First-principles data

Q: What does r²SCAN+rVV10, for the best-conducting or the mean polarisation give for Pt2SnBi3 [R-3] (remark: above a zero of ε1 at 0.89 eV that is too damped to count)?
A: The lowest plasmon energy for the most conductive or the average polarisation is 14.49 eV.

Task: estimate the r²SCAN, for the best-conducting or the mean polarisation result for Hf<sub>4</sub>V<sub>3</sub>C<sub>3</sub>Cl<sub>7</sub>F [P3m1] (wavelength: 555, thickness: 200) (remark: above a zero of ε1 at 1.34 eV that is too damped to count).
Answer: lowest plasmon energy for the most conductive or the average polarisation 21.18 eV